Computed values

r2SCAN+rVV10 gives EuSn2I6 (europium tin iodide) in R-3m a volume of the conventional unit cell (hexagonal axes, Z = 3) of 1124 Å³.
r2SCAN+rVV10 gives C7H8Br2Pd in Pnma a unit cell volume (Z = 4) of 821.5 Å³.
MACE-MPA-0 (machine-learned potential) predicts that CsLaNb2O7 (cesium lanthanum niobium oxide) in P4/mmm has a unit cell volume (Z = 1) of 178.8 Å³.
PBEsol predicts that Be4S3O in P-43m has a cell volume V of 96.41 Å³ and a number of atoms in the cell of 8.
PBEsol predicts that In2B3As2Sb3 in Imm2 has a volume of the conventional unit cell (20 atoms) of 431.4 Å³ and a volume per atom of 21.57 Å³.
optB88-vdW predicts that LiHgI3 (lithium mercury iodide) in C2/m has a unit cell volume of 732.0 Å³ and a number of atoms in the cell of 20.
r2SCAN predicts that Zn2GeS4 in I-4 has a cell volume of 289.4 Å³, a number of formula units Z of 2 and a volume per atom of 20.67 Å³.
r2SCAN gives LaAuPb3 intermetallic in I4mm a unit cell volume (10 atoms) of 301.7 Å³.
PBEsol predicts that Ga3AlIn2N6 (gallium aluminum indium nitride) in P31m has a unit-cell volume (Z = 1) of 149.6 Å³ and a volume per atom of 12.47 Å³.
r2SCAN+rVV10 predicts that BaCS3 in R3m has a volume of the unit cell (hexagonal axes) of 341.2 Å³, a number of formula units Z of 3 and a volume per atom of 22.75 Å³.
HSE06 gives ordered Hf0.5Ti0.5O2 in I41md a volume of the unit cell of 274.3 Å³ and a number of atoms in the cell of 24.
AM05 gives Rb2Sb2STe2Se in P1 a unit cell volume (8 atoms) of 318.6 Å³.
r2SCAN gives Sc2Ti11Mo8Pt3B24 in Pmmm a unit cell volume (Z = 1) of 500.6 Å³ and a volume per atom of 10.43 Å³.
r2SCAN gives TlBa2NbO6 (thallium barium niobium oxide) in Fm-3m a volume of the conventional unit cell (40 atoms) of 599.6 Å³.
r2SCAN+rVV10 gives Be2C (beryllium carbide) in Fm-3m a unit cell volume (12 atoms) of 80.52 Å³.
r2SCAN gives Ba2ZnMoN4 (barium zinc molybdenum nitride) in Pmmn a unit-cell volume of 277.9 Å³, a number of atoms in the cell of 16 and a volume per atom of 17.37 Å³.
rSCAN predicts that CsNaTe (cesium sodium telluride) in P4/nmm has a conventional cell volume of 244.3 Å³ and a number of formula units Z of 2.
r2SCAN gives VNi2Al3 in P4/mmm a volume of the unit cell of 75.14 Å³, a number of formula units Z of 1 and a volume per atom of 12.52 Å³.
r2SCAN+SOC gives ZrTi3PdAu intermetallic in I4/mmm a cell volume of 418.9 Å³, a number of atoms in the cell of 24 and a volume per atom of 17.46 Å³.
vdW-DF3-opt2 predicts that orthorhombic zinc monoantimonide has a unit cell volume of 393.4 Å³ and a number of atoms in the cell of 16.
r2SCAN+rVV10 predicts that YPS in P21/m has a volume of the conventional unit cell (Z = 2) of 116.9 Å³ and a volume per atom of 19.49 Å³.
PET-OMat-S (machine-learned potential) gives VBiO3 (vanadium bismuth oxide) in Pnma a cell volume V (20 atoms) of 250.1 Å³ and a volume per atom of 12.50 Å³.
r2SCAN predicts that Na3BiNi2O6 (sodium bismuth nickel oxide) in C2/m has a unit cell volume (Z = 2) of 270.0 Å³ and a volume per atom of 11.25 Å³.
PBEsol predicts that ScBi2O4Cl in P4/mmm has a conventional cell volume (Z = 1) of 123.2 Å³ and a volume per atom of 15.40 Å³.
r2SCAN predicts that Ca2NiPdO6 (calcium nickel palladium oxide) in R3 has a conventional cell volume (hexagonal axes) of 357.4 Å³ and a number of formula units Z of 3.
SevenNet-0 (machine-learned potential) predicts that Sr3AsSb in Pmmn has a cell volume of 362.3 Å³, a number of atoms in the cell of 10 and a volume per atom of 36.23 Å³.
r2SCAN gives Y2TiAl in P3 a unit cell volume of 776.3 Å³, a number of formula units Z of 8 and a volume per atom of 24.26 Å³.
r2SCAN+rVV10 gives LiNO3 (lithium nitrate) in R-3c a unit cell volume (hexagonal axes, 30 atoms) of 276.6 Å³.
PBEsol gives MgSc2Sn intermetallic in P4/mmm a volume of the unit cell of 86.25 Å³ and a number of atoms in the cell of 4.
PBEsol gives Mn5Al3 intermetallic in Im-3m a unit cell volume of 189.7 Å³ and a number of formula units Z of 2.
optB88-vdW predicts that NaMgGe (sodium magnesium germanide) in P4/nmm has a unit-cell volume (6 atoms) of 143.2 Å³.
HSE06 gives ordered Cd0.2Zn0.8Te in Cm a volume of the conventional unit cell (20 atoms) of 603.7 Å³.